First-principles data

crystal & symmetry & system & functional & remark & result \\
\hline
Ni7Al12 & #2 & - & r²SCAN & - & formation energy -0.54 eV per atom \\
Ca2Bi2O2S3 & C2/m & - & r2SCAN shifted to the HSE06 gap & - & theoretical onset above band gap 0.09 eV; onset of direct absorption at 10 per μm 3.14 eV; direct absorption at 589 nm 0.00 per μm; efficiency of an ideal solar cell 0.5 μm thick by direct absorption 13.2 % \\
ilmenite-type LiAsO3 & - & p-type carriers & r2SCAN with spin–orbit coupling & - & highest power factor over relaxation time (300 K) 25 ×10¹⁰ W/(m K² s); highest power factor over relaxation time (600 K) 31 ×10¹⁰ W/(m K² s); highest power factor over relaxation time (900 K) 30 ×10¹⁰ W/(m K² s) \\
HfTi2Pd4As4 & #6 & - & r2SCAN with spin–orbit coupling & The undoped crystal's own electrons and holes change the coefficient by 10 μV/K or more up to 10²⁰ per cm³ at 300 K, up to 10²¹ at 600 K and up to 10²¹ at 900 K, and the second set's often at heavier doping and lower temperature too. Those values, of which some even have their sign reversed, hang on the overlap, and on giving electrons and holes the same relaxation time. r2SCAN can close a real gap. HSE06 gives these bands no gap & undoped conductivity over relaxation time (third, 300 K) 7.1 ×10¹⁸ per Ω m s; undoped conductivity over relaxation time (third, 600 K) 8.9 ×10¹⁸ per Ω m s; undoped conductivity over relaxation time (third, 900 K) 10 ×10¹⁸ per Ω m s \\
Ta2PdTe5 & #63 & - & r2SCAN+rVV10 & - & electrons per atom (filled shells, Pd 4d) 9.2; band centre from the Fermi level (filled shells, Pd 4d) -3.78 eV; electrons per atom (filled shells, Ta 5d) 4.0; band centre from the Fermi level (filled shells, Ta 5d) -2.97 eV; electrons per atom (filled shells, Te 5s) 1.8; band centre from the Fermi level (filled shells, Te 5s) -11.58 eV \\
Li4CuWO6 & C2 & - & r²SCAN & - & sizes of spin moments (with spin-orbit coupling, Cu) 0.66 μB \\
Pm-3m BaSnO3(100) on P63mc CdS(10-10) & - & - & r2SCAN+rVV10 with HSE06 band edges & - & valence offset (film less substrate) -1.52 eV; conduction offset (film less substrate) -1.13 eV \\
CaPdZn4 & #216 & - & r²SCAN & - & wavelength (dip in reflectance) 400 nm; reflectance (dip in reflectance) 48 % \\
Ca5MgN & #71 & - & r2SCAN+rVV10 & - & mean Bader basin volume (Ca) 21.8 Å³; mean Bader basin volume (Mg) 86.0 Å³; mean Bader basin volume (N) 21.9 Å³ \\
LaNi4Ge & #65 & - & r²SCAN & - & elastic constant (C44) 37.7 GPa; elastic constant (C55) 83.7 GPa; elastic constant (C66) 41.9 GPa \\
Ni4Ga3Si & R3 & - & r²SCAN & - & elastic constant (C15) -8.7 GPa \\
MgCuGaSe3 & Cm & - & evGW0@r2SCAN & - & theoretical smallest direct gap 1.201 eV \\
AuIn3O6 & #2 & - & HSE & - & theoretical band gap 2.63 eV \\
K5NpO4(O2)2 & #82 & - & r²SCAN & - & theoretical least direct gap 1.43 eV; theoretical band gap with spin-orbit coupling 1.19 eV \\
LiDyZrS4 & Imma & - & r²SCAN & - & mean Bader basin volume (Li) 4.0 Å³; mean Bader basin volume (Dy) 15.4 Å³; mean Bader basin volume (Zr) 12.5 Å³; mean Bader basin volume (S) 32.5 Å³ \\
Sr2SnO4 & Pbam & - & r²SCAN & - & electron Frohlich coupling 1.76; electron polaron binding 108 meV; electron polaron mass 0.53 m_e; hole Frohlich coupling 6.60; mean longitudinal polar phonon 60 meV \\